First-principles data

r2SCAN run on Zn4Mg4La5 [I4/m] finished: L* value = 83, CIE 1976 a* coordinate = -2, CIE 1976 b* coordinate = 4, C*_ab = 4
r2SCAN run on ZnCu3Ca2Si4 [P-4m2] finished: L* value = 73, CIE 1976 a* coordinate = -2, CIE 1976 b* coordinate = 3, C*_ab = 4
r2SCAN run on Al3Ir2La [P6/mmm] finished: L* value = 73, CIE 1976 a* coordinate = 3, CIE 1976 b* coordinate = 6, C*_ab = 7
r2SCAN run on Ir2LaP [Cmcm] finished: L* value = 76, CIE 1976 a* coordinate = 0.00, CIE 1976 b* coordinate = 1, C*_ab = 1
r2SCAN run on Ga4IrRh3Ca2 [P-4m2] finished: L* value = 82, CIE 1976 a* coordinate = 1, CIE 1976 b* coordinate = 4, C*_ab = 4
r2SCAN run on Ga2Zr4CN [P-3m1] finished: L* value = 77, CIE 1976 a* coordinate = 0.00, CIE 1976 b* coordinate = 0.00, C*_ab = 1
r2SCAN run on Rh3Mg2Ge [P-3m1] finished: L* value = 76, CIE 1976 a* coordinate = 1, CIE 1976 b* coordinate = 0.00, C*_ab = 1
r2SCAN run on YBCO (Ba2YCu3O7) finished: L* value = 51, CIE 1976 a* coordinate = 4, CIE 1976 b* coordinate = 1, C*_ab = 5
r2SCAN run on Ga2ZnPdIr2Zr3 [Amm2] finished: L* value = 78, CIE 1976 a* coordinate = -2, CIE 1976 b* coordinate = -1, C*_ab = 2
r2SCAN run on Sc6C2O3N [C2/m] finished: L* value = 57, CIE 1976 a* coordinate = -5, CIE 1976 b* coordinate = -6, C*_ab = 8
r2SCAN run on InPd [Pm-3m] finished: L* value = 71, CIE 1976 a* coordinate = 1, CIE 1976 b* coordinate = 0.00, C*_ab = 1
r2SCAN run on Ca4LaGa5 [P4/mmm] finished: L* value = 84, CIE 1976 a* coordinate = -1, CIE 1976 b* coordinate = 6, C*_ab = 6
r2SCAN run on Mn2Rh [Cmcm] finished: L* value = 81, CIE 1976 a* coordinate = 2, CIE 1976 b* coordinate = 1, C*_ab = 3
r2SCAN run on In2Pd4CaBa [P-6m2] finished: L* value = 77, CIE 1976 a* coordinate = -3, CIE 1976 b* coordinate = 10, C*_ab = 10
r2SCAN run on LaCa4S5 [I4/mmm] finished: L* value = 38, CIE 1976 a* coordinate = 0.00, CIE 1976 b* coordinate = -8, C*_ab = 8
r2SCAN run on IrRu5Sc6 [Immm] finished: L* value = 69, CIE 1976 a* coordinate = -8, CIE 1976 b* coordinate = 0.00, C*_ab = 8